First-principles data

crystal, symmetry, system, method, remark, binding energy of one added H atom [eV], volume that one added H atom takes up [Å³], change of the cell's net moment with one H atom added [μB]
hexagonal HoCu4Be, "P-6m2, #187", interstitial H atom, r2SCAN, 4f moments left out, 0.19, 2.0, 0.00